{"compound": "rhombohedral LaRu₂PdGa₄", "space_group": "R3̄m, no. 166", "method": "DFT-r2SCAN", "energy above hull (E_hull) [meV atom⁻¹]": 102, "atomisation energy per atom [eV/atom]": 4.50, "Fermi-level density of states [per eV per atom]": 0.53, "bare electronic specific heat coefficient γ [mJ/(mol K²)]": 10.08, "mass density [g/cm^3]": 8.61}
{"compound": "tetragonal Ti₂MoRu", "space_group": "P4/mmm, no. 123", "method": "DFT-r2SCAN", "energy above hull (E_hull) [meV atom⁻¹]": 76, "atomisation energy per atom [eV/atom]": 5.75, "Fermi-level density of states [per eV per atom]": 0.89, "bare electronic specific heat coefficient γ [mJ/(mol K²)]": 8.40, "mass density [g/cm^3]": 8.11}
{"compound": "cubic Cu₁₅Si₄", "space_group": "I4̄3d, no. 220", "method": "DFT-r2SCAN", "vibrational contribution to the entropy at 50 K [J/(mol K)]": 55, "vibrational contribution to the entropy at 100 K [J/(mol K)]": 188, "vibrational contribution to the entropy at 200 K [J/(mol K)]": 428, "vibrational contribution to the entropy at 298 K [J/(mol K)]": 597, "vibrational contribution to the entropy at 600 K [J/(mol K)]": 914, "vibrational contribution to the entropy at 1000 K [J/(mol K)]": 1153}
{"compound": "Co4Cu3Pd", "space_group": "P-6m2", "method": "PBEsol+DMFT", "electronic specific-heat coefficient γ [mJ/(mol K²)]": 176.08}
{"compound": "rhombohedral LaCu₃", "space_group": "R3̄m, no. 166", "method": "DFT-r2SCAN", "energy above hull (E_hull) [meV atom⁻¹]": 25, "atomisation energy per atom [eV/atom]": 4.05, "Fermi-level density of states [per eV per atom]": 0.65, "bare electronic specific heat coefficient γ [mJ/(mol K²)]": 6.12, "mass density [g/cm^3]": 7.34}
{"compound": "amorphous Ta51Si26Ti23 oxide", "method": "r²SCAN+rVV10", "remark": "a learned potential made the glass", "phonon entropy at 300 K [k_B per atom]": 2.20, "zero-point energy [meV atom⁻¹]": 80.3}
{"compound": "triclinic NaRh₂(P₂O₇)₂", "space_group": "P1̄, no. 2", "method": "DFT-r2SCAN", "energy above hull (E_hull) [meV atom⁻¹]": 0.0, "atomisation energy per atom [eV/atom]": 5.07, "Fermi-level density of states [per eV per atom]": 0.28, "bare electronic specific heat coefficient γ [mJ/(mol K²)]": 13.9, "mass density [g/cm^3]": 3.85}
{"compound": "Y3CuGeSe7", "space_group": "P63", "method": "DFT-r2SCAN", "Cv (T = 50 K) [J/(mol K)]": 109, "Cv (T = 100 K) [J/(mol K)]": 209, "Cv (T = 200 K) [J/(mol K)]": 270, "Cv (T = 298 K) [J/(mol K)]": 286, "Cv (T = 600 K) [J/(mol K)]": 295, "Cv (T = 1000 K) [J/(mol K)]": 298}
{"compound": "hexagonal SrHgPb", "space_group": "P6₃mc, no. 186", "method": "DFT-r2SCAN", "energy above hull (E_hull) [meV atom⁻¹]": 0.0, "atomisation energy per atom [eV/atom]": 2.28, "Fermi-level density of states [per eV per atom]": 0.12, "bare electronic specific heat coefficient γ [mJ/(mol K²)]": 0.87, "mass density [g/cm^3]": 8.99, "formation energy per atom including spin-orbit coupling [eV/atom]": -0.637}
{"compound": "monoclinic Sr₂Ru₂As₂N", "space_group": "C2/m, no. 12", "method": "DFT-r2SCAN", "energy above hull (E_hull) [meV atom⁻¹]": 0.0, "atomisation energy per atom [eV/atom]": 4.62, "Fermi-level density of states [per eV per atom]": 0.45, "bare electronic specific heat coefficient γ [mJ/(mol K²)]": 7.42, "mass density [g/cm^3]": 6.49}
{"compound": "monoclinic Y₄Si₂C", "space_group": "C2/m, no. 12", "method": "DFT-r2SCAN", "energy above hull (E_hull) [meV atom⁻¹]": 71, "atomisation energy per atom [eV/atom]": 5.43, "Fermi-level density of states [per eV per atom]": 0.35, "bare electronic specific heat coefficient γ [mJ/(mol K²)]": 5.74, "mass density [g/cm^3]": 4.58}
{"compound": "monoclinic Ti₂Nb₄C₃P₃", "space_group": "C2/c, no. 15", "method": "DFT-r2SCAN", "energy above hull (E_hull) [meV atom⁻¹]": 0.0, "atomisation energy per atom [eV/atom]": 6.69, "Fermi-level density of states [per eV per atom]": 0.25, "bare electronic specific heat coefficient γ [mJ/(mol K²)]": 7.0, "mass density [g/cm^3]": 6.22}
{"compound": "InAlSb2", "space_group": "I-42d", "method": "r²SCAN+rVV10", "equilibrium volume at 300 K [Å³/atom]": 31.87, "crystal density (300 K) [g/cm^3]": 5.02, "static bulk modulus [GPa]": 52, "B(0 K) [GPa]": 51, "B(300 K) [GPa]": 51, "heat capacity C_p at 300 K [J/(mol K)]": 94.0}
{"compound": "trigonal Sr₃CrSb₂O₉", "space_group": "P3̄m1, no. 164", "method": "r²SCAN+U", "energy above hull (E_hull) [meV atom⁻¹]": 93, "Fermi-level density of states [per eV per atom]": 0.07, "bare electronic specific heat coefficient γ [mJ/(mol K²)]": 2.7, "mass density [g/cm^3]": 5.98, "formation energy per atom including spin-orbit coupling [eV/atom]": -2.451}
{"compound": "monoclinic TiTaRh", "space_group": "C2/m, no. 12", "method": "DFT-r2SCAN", "energy above hull (E_hull) [meV atom⁻¹]": 67, "atomisation energy per atom [eV/atom]": 6.52, "Fermi-level density of states [per eV per atom]": 0.67, "bare electronic specific heat coefficient γ [mJ/(mol K²)]": 4.77, "mass density [g/cm^3]": 11.48, "formation energy per atom including spin-orbit coupling [eV/atom]": -0.502}
{"compound": "monoclinic Ti₃WAl", "space_group": "C2/m, no. 12", "method": "DFT-r2SCAN", "energy above hull (E_hull) [meV atom⁻¹]": 60, "atomisation energy per atom [eV/atom]": 5.32, "Fermi-level density of states [per eV per atom]": 0.84, "bare electronic specific heat coefficient γ [mJ/(mol K²)]": 9.90, "mass density [g/cm^3]": 7.17, "formation energy per atom including spin-orbit coupling [eV/atom]": -0.186}
{"compound": "tetragonal Cu₂MgSnTe₄", "space_group": "I4̄2m, no. 121", "method": "r²SCAN+rVV10", "vibrational contribution to the entropy at 50 K [J/(mol K)]": 59.2, "vibrational contribution to the entropy at 100 K [J/(mol K)]": 140.0, "vibrational contribution to the entropy at 200 K [J/(mol K)]": 256.0, "vibrational contribution to the entropy at 298 K [J/(mol K)]": 331.2, "vibrational contribution to the entropy at 600 K [J/(mol K)]": 468.0, "vibrational contribution to the entropy at 1000 K [J/(mol K)]": 568.8}
{"compound": "MgAg3Zn", "space_group": "C2/c", "method": "DFT-r2SCAN", "energy above hull (E_hull) [meV atom⁻¹]": 17, "atomisation energy per atom [eV/atom]": 2.46, "Fermi-level density of states [per eV per atom]": 0.26, "bare electronic specific heat coefficient γ [mJ/(mol K²)]": 3.05, "mass density [g/cm^3]": 8.20}
{"compound": "monoclinic SrLaIr", "space_group": "P2₁/m, no. 11", "method": "DFT-r2SCAN", "energy above hull (E_hull) [meV atom⁻¹]": 23, "atomisation energy per atom [eV/atom]": 4.79, "Fermi-level density of states [per eV per atom]": 0.43, "bare electronic specific heat coefficient γ [mJ/(mol K²)]": 3.00, "mass density [g/cm^3]": 7.21, "formation energy per atom including spin-orbit coupling [eV/atom]": -0.480}
{"compound": "MgNbO3", "space_group": "Cmcm", "method": "PBEsol+DMFT", "electronic specific-heat coefficient γ [mJ/(mol K²)]": 2.685}
{"compound": "Sr3Ag4Sn2", "space_group": "C2/m", "method": "DFT-r2SCAN", "energy above hull (E_hull) [meV atom⁻¹]": 68, "atomisation energy per atom [eV/atom]": 3.01, "Fermi-level density of states [per eV per atom]": 0.59, "bare electronic specific heat coefficient γ [mJ/(mol K²)]": 12.51, "mass density [g/cm^3]": 6.25, "formation energy per atom including spin-orbit coupling [eV/atom]": -0.414}
{"compound": "SrCoGe2O6", "space_group": "C2/c", "method": "r²SCAN+U", "vibrational contribution to the entropy at 50 K [J/(mol K)]": 12, "vibrational contribution to the entropy at 100 K [J/(mol K)]": 49, "vibrational contribution to the entropy at 200 K [J/(mol K)]": 131, "vibrational contribution to the entropy at 298 K [J/(mol K)]": 199, "vibrational contribution to the entropy at 600 K [J/(mol K)]": 347, "vibrational contribution to the entropy at 1000 K [J/(mol K)]": 468}
{"compound": "orthorhombic YSnGe", "space_group": "Cmcm, no. 63", "method": "DFT-r2SCAN", "energy above hull (E_hull) [meV atom⁻¹]": 0.0, "atomisation energy per atom [eV/atom]": 4.43, "Fermi-level density of states [per eV per atom]": 0.40, "bare electronic specific heat coefficient γ [mJ/(mol K²)]": 2.82, "mass density [g/cm^3]": 6.50, "formation energy per atom including spin-orbit coupling [eV/atom]": -0.681}
{"compound": "AlSiOxNy glass (Al:Si = 51:49, O:N = 78:22)", "method": "r²SCAN+rVV10", "remark": "a learned potential made the glass", "phonon entropy at 300 K [k_B per atom]": 1.54, "zero-point energy [meV atom⁻¹]": 99.5}
{"compound": "monoclinic HfTi₂Ni₃PdAs₄", "space_group": "Pm, no. 6", "method": "DFT-r2SCAN", "energy above hull (E_hull) [meV atom⁻¹]": 30, "atomisation energy per atom [eV/atom]": 4.87, "Fermi-level density of states [per eV per atom]": 0.17, "bare electronic specific heat coefficient γ [mJ/(mol K²)]": 4.4, "mass density [g/cm^3]": 8.38, "formation energy per atom including spin-orbit coupling [eV/atom]": -0.755}
{"compound": "tetragonal La₂Ir₃ZnAs₄", "space_group": "P4̄m2, no. 115", "method": "DFT-r2SCAN", "energy above hull (E_hull) [meV atom⁻¹]": 97, "atomisation energy per atom [eV/atom]": 5.07, "Fermi-level density of states [per eV per atom]": 0.38, "bare electronic specific heat coefficient γ [mJ/(mol K²)]": 9.0, "mass density [g/cm^3]": 10.62, "formation energy per atom including spin-orbit coupling [eV/atom]": -0.845}
{"compound": "amorphous Hf52Al48 oxide", "method": "r²SCAN+rVV10", "remark": "a learned potential made the glass", "phonon entropy at 300 K [k_B per atom]": 2.06, "zero-point energy [meV atom⁻¹]": 77.9}
{"compound": "hexagonal Lu₂Co₁₂P₇", "space_group": "P6̄, no. 174", "method": "DFT-r2SCAN", "energy above hull (E_hull) [meV atom⁻¹]": 1, "atomisation energy per atom [eV/atom]": 4.97, "Fermi-level density of states [per eV per atom]": 0.37, "bare electronic specific heat coefficient γ [mJ/(mol K²)]": 18.3, "mass density [g/cm^3]": 8.71}
{"compound": "orthorhombic Ag₁₄AlSn", "space_group": "Amm2, no. 38", "method": "DFT-r2SCAN", "energy above hull (E_hull) [meV atom⁻¹]": 34, "atomisation energy per atom [eV/atom]": 2.92, "Fermi-level density of states [per eV per atom]": 0.25, "bare electronic specific heat coefficient γ [mJ/(mol K²)]": 9.3, "mass density [g/cm^3]": 9.78, "formation energy per atom including spin-orbit coupling [eV/atom]": 0.014}
{"compound": "(101̄0) hexagonal Ni₅Al surface", "space_group": "P6̄2m, no. 189", "system": "11.2 Å film", "method": "PBEsol+DMFT", "electronic specific-heat coefficient γ [mJ/(mol K²)]": 56.898}
{"compound": "tetragonal Ta₂VFe₅B₂", "space_group": "P4/mbm, no. 127", "method": "DFT-r2SCAN", "energy above hull (E_hull) [meV atom⁻¹]": 136, "atomisation energy per atom [eV/atom]": 5.91, "Fermi-level density of states [per eV per atom]": 0.32, "bare electronic specific heat coefficient γ [mJ/(mol K²)]": 7.6, "mass density [g/cm^3]": 10.89, "formation energy per atom including spin-orbit coupling [eV/atom]": -0.284}
{"compound": "orthorhombic IrPd₂Al₄", "space_group": "Cmmm, no. 65", "method": "DFT-r2SCAN", "energy above hull (E_hull) [meV atom⁻¹]": 63, "atomisation energy per atom [eV/atom]": 5.09, "Fermi-level density of states [per eV per atom]": 0.27, "bare electronic specific heat coefficient γ [mJ/(mol K²)]": 4.55, "mass density [g/cm^3]": 7.99, "formation energy per atom including spin-orbit coupling [eV/atom]": -0.837}